TiGeO4 (space group I-4); MACE-MPA-0+D3(BJ) (machine-learned potential); cell volume V (12 atoms) 234.7 Å³
W3Ti (space group Fm-3m, No. 225); MACE-MPA-0 (machine-learned potential); cell volume 257.3 Å³; number of atoms in the cell 16; volume per atom 16.08 Å³
CdCs2Ge3Se8 (space group P2_12_12_1, No. 19); r²SCAN+D3; conventional cell volume (Z = 4) 1751 Å³; volume per atom 31.27 Å³
Ir2Rh5Ni2 (space group P-1, No. 2); r2SCAN; cell volume V 119.1 Å³; number of formula units Z 1